Calculated properties

HSE06 hybrid DFT run on Li3LuF6 [R3] finished: theoretical minimum vertical gap between the valence and conduction bands = 9.82 eV
HSE06 hybrid DFT run on CsI [Fm-3m] finished: theoretical minimum vertical gap between the valence and conduction bands = 4.84 eV, calculated density = 3.58 g/cc [observed: CsI (CsCl type, Pm-3m): density 4.51 g/cm³; CsI (Pm-3m): band gap 6.4 eV]
HSE06 hybrid DFT run on Li2WS4 [I-42m] finished: theoretical minimum vertical gap between the valence and conduction bands = 3.02 eV
HSE06 hybrid DFT run on Y(NH2)3 [R3c] finished: theoretical minimum vertical gap between the valence and conduction bands = 4.03 eV
HSE06 hybrid DFT run on CsLiTlVO4 [Cmc2_1] finished: theoretical minimum vertical gap between the valence and conduction bands = 5.19 eV, theoretical E_gap with SO coupling = 4.85 eV
HSE06 hybrid DFT run on Rb2PtI4Cl2 [I4/mmm] finished: theoretical minimum vertical gap between the valence and conduction bands = 1.37 eV
HSE06 hybrid DFT run on BaNiAs2 [Pmma] finished: theoretical minimum vertical gap between the valence and conduction bands = 0.58 eV
HSE06 hybrid DFT run on Na2PdS2 [Cmc21] finished: theoretical minimum vertical gap between the valence and conduction bands = 2.60 eV